Calculated properties

HSE06 hybrid DFT gives monoclinic Bi2PbTe2Se2 (#10) (+3% uniaxial strain parallel to [100]) a computed smallest direct gap of 0.842 eV. r2SCAN meta-GGA predicts that ZnPt4S5 (I-4m2) (temperature: 300) has a largest principal value of the r2SCAN BTE lattice thermal conductivity tensor at room temperature of 45.72 W/mK, an average lattice thermal conductivity κ_L at room temperature without isotope scattering (Boltzmann transport equation, r2SCAN) of 38.76 W/mK, a four-phonon (4ph) share of scattering among the phonons responsible for heat transport at room temperature from the Peierls–Boltzmann equation in r2SCAN of 9.0 %, a thermal-conductivity-weighted median phonon mean free path at room temperature from r2SCAN BTE calculations of 140.8 nm, a r2SCAN phonon thermal conductivity in the a direction at room temperature from Boltzmann transport theory of 45.72 W/mK and a b-axis κ_l at room temperature obtained by solving the BTE with the r²SCAN functional of 45.72 W/mK. GGA-PBEsol predicts that tetragonal ordered CsSrP0.5As0.5 (#99) has a computed E_gap of 1.12 eV. r2SCAN meta-GGA predicts that monoclinic RuFeLaSrO6 (#7) has a ρ_calc of 6.54 g cm⁻³, an E_compound − E_competing phases of 0 meV/atom and an atomization energy per atom of 5.79 eV per atom.